With DFT-r2SCAN, we obtain for PtSiS in Pca21 a unit cell volume of 196.1 Å³ and a number of formula units Z of 4.
With optB86b-vdW, we obtain for PbBi<sub>2</sub>Po<sub>4</sub> in R-3m a unit cell volume (hexagonal axes, 21 atoms) of 764.4 Å³.
Calculations on KPd<sub>2</sub>As<sub>2</sub> in P4/mmm with PET-OMat-S (machine-learned potential) yield a unit cell volume of 103.2 Å³, a number of formula units Z of 1 and a volume per atom of 20.63 Å³.
With PET-MAD-S 1.6 (machine-learned potential), we obtain for Mg<sub>5</sub>S<sub>4</sub>Te in R-3m a unit cell volume (hexagonal axes) of 576.4 Å³ and a number of formula units Z of 3.
Calculations on Rh<sub>3</sub>Co<sub>2</sub> in Cmmm with DFT-PBEsol yield a unit cell volume (10 atoms) of 124.7 Å³.
With MACE-MPA-0 (machine-learned potential), we obtain for CoFe<sub>3</sub>B<sub>4</sub> in Pm a unit cell volume (Z = 1) of 62.06 Å³.
Calculations on Ti<sub>3</sub>Si<sub>5</sub>Ge in C2 with r²SCAN+SOC yield a unit cell volume (18 atoms) of 257.1 Å³.
With r²SCAN+rVV10, we obtain for Na2Tl10O5I2 in C2/m a unit cell volume of 980.8 Å³, a number of formula units Z of 2 and a volume per atom of 25.81 Å³.
Calculations on TiWAlB<sub>6</sub> in R3m with DFT-r2SCAN yield a unit cell volume (hexagonal axes, 27 atoms) of 228.7 Å³ and a volume per atom of 8.470 Å³.
Calculations on KPtSb<sub>2</sub> in Cmcm with r²SCAN+rVV10 yield a unit cell volume (16 atoms) of 434.7 Å³.
Calculations on RbCuZrSe<sub>3</sub> in Cmcm with r²SCAN0 yield a unit cell volume (Z = 4) of 610.6 Å³ and a volume per atom of 25.44 Å³.
Calculations on PbPdO<sub>2</sub> (lead palladium oxide) in Imma with DFT-r2SCAN yield a unit cell volume (Z = 4) of 243.5 Å³.
Calculations on wurtzite GaAs in P63mc with PBE+D3 yield a unit cell volume of 93.98 Å³, a number of atoms in the cell of 4 and a volume per atom of 23.50 Å³.
With DFT-r2SCAN, we obtain for Co4Mn3Fe in Im-3m a unit cell volume (Z = 2) of 183.4 Å³.
With DFT-r2SCAN, we obtain for Zn<sub>4</sub>S<sub>2</sub>SeTe in I-4 a unit cell volume of 358.2 Å³ and a number of formula units Z of 2.
With rVV10, we obtain for Heusler TiCo<sub>2</sub>Al in Fm-3m a unit cell volume (16 atoms) of 200.1 Å³.
Calculations on Ba2ZnSO6 in R-3m with DFT-r2SCAN yield a unit cell volume (hexagonal axes, Z = 6) of 747.6 Å³.
With DFT-PBEsol, we obtain for CaCuOS in P63mc a unit cell volume of 128.9 Å³ and a number of atoms in the cell of 8.
Calculations on Ca<sub>4</sub>SnBi in P4mm with PET-MAD-S 1.6 (machine-learned potential) yield a unit cell volume of 199.4 Å³ and a number of formula units Z of 1.
With DFT (LDA), we obtain for Rb<sub>2</sub>GeF<sub>4</sub>Br<sub>2</sub> in I4/mmm a unit cell volume of 404.5 Å³, a number of atoms in the cell of 18 and a volume per atom of 22.47 Å³.
With DFT-PBEsol, we obtain for ThAu<sub>2</sub>Ga<sub>2</sub> in I4/mmm a unit cell volume (10 atoms) of 200.2 Å³ and a volume per atom of 20.02 Å³.
Calculations on A15 Nb<sub>3</sub>Au with rVV10 yield a unit cell volume of 147.0 Å³, a number of atoms in the cell of 8 and a volume per atom of 18.38 Å³.
With PET-OMAD-S+D3(BJ) (machine-learned potential), we obtain for In4TeSeS2 in P3m1 a unit cell volume of 217.1 Å³, a number of atoms in the cell of 8 and a volume per atom of 27.13 Å³.
With r²SCAN+rVV10, we obtain for In<sub>3</sub>Te<sub>4</sub> in R-3m a unit cell volume (hexagonal axes) of 650.6 Å³, a number of atoms in the cell of 21 and a volume per atom of 30.98 Å³.